First-principles data

AgCuIn<sub>2</sub>Se<sub>2</sub>Te<sub>2</sub> in C2 by r²SCAN+rVV10 -> E_above_hull 26 meV atom⁻¹, atomization energy per atom 3.28 eV atom⁻¹, mass density 5.91 g/cc, formation energy with SOC -0.401 eV atom⁻¹
CeLiO<sub>2</sub> in P2<sub>1</sub>/c by r²SCAN+U -> E_above_hull 12 meV atom⁻¹, mass density 5.85 g/cc
AlTe<sub>2</sub>Tl in C2/m by r²SCAN+rVV10 -> E_above_hull 32 meV atom⁻¹, atomization energy per atom 3.29 eV atom⁻¹, mass density 6.28 g/cc, formation energy with SOC -0.478 eV atom⁻¹
yttrium heptatantalate (YTa<sub>7</sub>O<sub>19</sub>) in P-6c2 by r²SCAN -> E_above_hull 0.0 meV atom⁻¹, atomization energy per atom 7.41 eV atom⁻¹, mass density 8.29 g/cc, formation energy with SOC -3.196 eV atom⁻¹